DFT results

Formula; Space group; System; Theory; Remark; Result
NiAs-type NiBi; -; -; r2SCAN; -; "mean on site force constant (Ni) 79 N/m; mean on site force constant (Bi) 108 N/m"
Bi1.5Ru0.5Te3; R-3m; configurationally random alloy; r2SCAN+rVV10; -; formation energy -0.16 eV/atom
TlNpVBr6; P-31c; -; HSE06; -; theoretical band gap 3.67 eV
Rb2Cu3FeF12; C2/m; -; r2SCAN+U; -; theoretical band gap 0.00 eV
Ir(SH)S; P21/m; -; r2SCAN+rVV10; -; "energy above hull 52 meV/atom; cohesive energy 4.37 eV/atom; density 6.52 g/cm³; formation energy with spin-orbit coupling -0.347 eV/atom"
SiO2; I-42d; Al on Si's site, in the growth that favours it most; r2SCAN with HSE06 band edges; further charges may be stable; "formation energy with Fermi level at valence band top (charge 0) 1.66 eV; formation energy with Fermi level at valence band top (charge -1) 4.65 eV"
BaBi2Ga2O7; C2; -; r2SCAN; -; "vibrational free energy (50 K) 56 meV/atom; vibrational free energy (100 K) 52 meV/atom; vibrational free energy (200 K) 37 meV/atom; vibrational free energy (298 K) 13 meV/atom; vibrational free energy (600 K) -98 meV/atom; vibrational free energy (1000 K) -301 meV/atom"
Si3GeTe4I4; P1; -1.5% biaxial strain parallel to (010); PET-OMat-S+D3(BJ) (machine-learned potential); without LO-TO splitting; highest zone-center phonon 468 cm-1